## MgOsF6 (R-3, No. 148)
r2SCAN results
other spins edge below the valence band top: 0.63 eV
other spins edge above the conduction band bottom: 2.16 eV

## CuPtRhS4 (Imma)
r2SCAN results
rms displacement at 298 K (Rh, a): 0.060 Å
rms displacement at 298 K (Rh, b): 0.062 Å
rms displacement at 298 K (Rh, c): 0.063 Å
rms displacement at 298 K (S, a): 0.071 Å
rms displacement at 298 K (S, b): 0.070 Å
rms displacement at 298 K (S, c): 0.072 Å

## In2B2Al3P7 (R3m, No. 160), at the lattice parameters of In2B2Al3As7
HSE06 results
theoretical smallest direct gap: 0.724 eV

## Th2N2S (P-3m1, No. 164)
r²SCAN + spin-orbit coupling results
undoped Seebeck coefficient with scattering by density of states (900 K): -702 μV/K

## SrNiF6 (R-3m, No. 166), ε_biax = -1.5% in the (11-20) plane
PBEsol results
static dielectric constant: 11

## hexagonal Hf(10-11)/tetragonal Pr2O2Te(103) interface
r²SCAN+rVV10 results
shortest distance across: 2.08 Å
interface dipole: 1.65 eV

## Li2InSbI6 (R-3)
r²SCAN+rVV10 results
field gradient Vzz (Li): 0.00 ×10²¹ V/m²
field gradient Vzz (In): -2.25 ×10²¹ V/m²
field gradient's asymmetry (In): 0.00
quadrupole coupling size (In): 41.9 MHz
highest NQR line (In): 6.99 MHz
field gradient Vzz (Sb): 1.05 ×10²¹ V/m²

## LiSr2CuO4 (P4/mmm, No. 123), sodium on the lithium site (NaLi), 1 out of 4
HSE06 results
theoretical widest gap near the Fermi level: 1.805 eV
theoretical gap between filled and empty levels: 1.805 eV

## UCm2N4 (Pbam, No. 55)
r2SCAN results
mean Bader charge (U): 2.51 e
mean Bader charge (Cm): 1.84 e
mean Bader charge (N): -1.55 e

## Sr2InN (Cmcm)
r²SCAN+rVV10 results
shear modulus: 26.3 GPa
Young's modulus: 64.9 GPa
Poisson ratio: 0.24
density: 4.92 g/cm³
hydrostatic bulk modulus: 40.2 GPa
universal anisotropy index: 0.33

## tricalcium aluminate (I4/mmm, No. 139)
a photodiode's simulation (drift-diffusion, with HSE06's gap and AMSET on r²SCAN's bands) results
photodiode bandwidth: 2.09 GHz
bandwidth-efficiency product: 2.09 GHz
saturation current density: 223.6 A/cm²
quantum efficiency at 193 nm: 100 %

## Cs3As2S4 (C2/c, No. 15)
r²SCAN+rVV10 results
formation energy: -0.9 eV/atom